Simulation summary

Calculations on tetragonal BaCu6As2 (P4/mmm) with r²SCAN yield a density of 7.29 g cm⁻³, an energy above the lowest-energy combination of other phases of 14 meV per atom, a cohesive energy per atom of 3.79 eV atom⁻¹ and an electronic DOS g(EF) of 0.33 per eV per atom. With r²SCAN, we obtain for defect chalcopyrite CdGa2Se4 (I-4) a total magnetic moment per atom of 0.00 μB/atom. Calculations on trigonal Li3LaBi2 (P-3m1) with r²SCAN yield a density of 6.50 g cm⁻³, an energy above the lowest-energy combination of other phases of -28 meV per atom and a cohesive energy per atom of 3.09 eV atom⁻¹. With HSE06 with spin-orbit coupling, we obtain for PdCl2 (C2/m) a theoretical band gap of 2.17 eV. Calculations on orthorhombic LaYNiO4 (Cmc2_1) with r2SCAN+U yield a maximum magnetic moment on an individual atom of 1.61 Bohr magnetons, a volume magnetization μ0M of 0.00 T and a lowest energy among non-FM spin configurations, referenced to FM of -105 meV per magnetic atom. Calculations on tetragonal SnSi5 (I-4m2) with GFN1-xTB (tight binding) yield a VRH shear modulus G of 36.88 GPa, an E_Hill of 96.07 GPa, a stiffness matrix element C11 of 139.0 GPa, a stiffness matrix element C12 of 39.82 GPa, a stiffness matrix element C13 of 62.95 GPa and a stiffness matrix element C33 of 120.3 GPa. With r²SCAN, we obtain for Ac2OsTe (R-3m) a mean atomic volume of 33.6 Å³/atom. With GGA-PBEsol, we obtain for B2 ScAg (under uniaxial strain of +2% in the [001] direction) an electron-phonon resistivity at 300 K of 22.3 μΩ·cm. Calculations on V_N^{0} (next to 1 Ge and 2 Si) in monoclinic GeSiN2O (P2_1) (30-atom supercell, referenced to the pure elements) with GGA-PBEsol (remark: doubtful) yield an energy of formation of 4.64 eV. Calculations on tetragonal SrCu2As2 (I4/mmm) with GGA-PBEsol (remark: without LO-TO splitting) yield a highest-frequency Γ mode without LO–TO splitting of 196 1/cm. With r²SCAN, we obtain for monoclinic Ac4C2Cl5 (C2/m) a heat of formation of -1.87 eV atom⁻¹. With r²SCAN, we obtain for orthorhombic La4Y2OsCd2 (Immm) a density of 6.87 g cm⁻³, a cohesive energy per atom of 4.01 eV atom⁻¹ and an electronic DOS g(EF) of 0.98 per eV per atom. With GGA-PBEsol, we obtain for orthorhombic KTiF5 (I2_12_12_1) a density of 2.75 g cm⁻³. With vdW-DF-cx, we obtain for monoclinic ordered Cd0.625Hg0.375Te (Pm) (Pm-ordered, unlike-pair fraction 33%) a theoretical band gap of 0.15 eV. Calculations on Co3OsAl4 (Im-3m) with GGA-PBEsol yield a mean atomic volume of 11.9 Å³/atom. Calculations on cubic GaSb (under uniaxial strain of -2% in the [001] direction) with LAK yield a mean atomic volume of 30.4 Å³/atom. Calculations on rhombohedral BiIrF6 (R-3) with HSE yield a theoretical Eg^dir of 3.81 eV. Calculations on tetragonal VFePt2 (P4/mmm) with GGA-PBE yield a total magnetic moment per atom of 0.00 μB/atom. With G₀W₀@r2SCAN, we obtain for alpha-FeSO4 (start: r²SCAN) a QP gap Eg from r2SCAN-based G0W0 of 3.91 eV, a minimum direct quasiparticle gap within a single spin channel (G_0W_0, r²SCAN starting point) of 3.92 eV, an energy separation between spin-up and spin-down conduction band edges from one-shot GW on r2SCAN of 0.00 eV and a valence band edge spin splitting (G0W0 on r2SCAN) of 0.00 eV. With r²SCAN, we obtain for tetragonal RuRh4Ga5 (P4/m) a reaction energy for loss of gallium as a solid of 1.02 eV atom⁻¹. Calculations on PbInNbS2 (Amm2) with r²SCAN yield a mean atomic volume of 23.0 Å³/atom. Calculations on A15 Mo3Ge (Pm-3n) with GGA-PBEsol yield a mean atomic volume of 14.7 Å³/atom. Calculations on tetragonal AgAuSn (I4/mmm) with GGA-PBEsol yield a compression modulus of 100 GPa. With GGA-PBEsol, we obtain for trigonal Pb2ZnSTe2 (P-3m1) a lowest optical phonon frequency at Γ (imaginary shown as negative) of 29.07 1/cm. With r²SCAN, we obtain for tetragonal Pb4SnSe5 (I4/mmm) a hole effective mass (harmonic mean over directions) of 0.143 m_e. Calculations on tetragonal CsCu4Se3 (P4/mmm) with r2SCAN+rVV10 yield an energy width ΔE of the transparent range above the lowest plasmon resonance of 0.42 eV, a hyperbolic bandwidth of 0.00 eV, a chroma of 4, a L* colour parameter of 54, a CIELAB red–green component of -4 and a CIELAB yellow-blue coordinate b* of -1. Calculations on rhombohedral Y3Ru2Te2 (R-3m) with r²SCAN (remark: the magnetic order is undecided) yield a maximum magnetic moment on an individual atom of 0.51 Bohr magnetons, a volume magnetization μ0M of 0.08 T, an abs((N_↑ − N_↓)/(N_↑ + N_↓)) at EF of 22 % and a lowest energy among non-FM spin configurations, referenced to FM of 1 meV per magnetic atom. With GGA-PBE, we obtain for tetragonal CePt2Be4 (P4_2/mnm) a heat of formation of -0.55 eV atom⁻¹. With r²SCAN, we obtain for EuZn2Si2 (I4/mmm) an elastic shear modulus of 47 GPa. Calculations on In2GaN3 (P-3m1) with GGA-PBEsol yield a stiffness matrix element C33 of 387.5 GPa, a stiffness matrix element C44 of 102.5 GPa, a VRH Poisson's ratio of 0.288, a polycrystalline longitudinal sound velocity of 6.221 km/s, a polycrystalline transverse sound velocity of 3.396 km/s and a ΘD (elastic) of 499.4 K. Calculations on V_Cd^{0} (site 4 of 6) in monoclinic Cd6SSe5 (Cm) (24-atom supercell, referenced to the pure elements) with MACE-MPA-0 (machine-learned potential) yield an energy of formation of 2.48 eV. Calculations on rhombohedral LuAgTe2 (R-3m) with r2SCAN+rVV10 yield a total magnetic moment per atom of 0.00 μB/atom.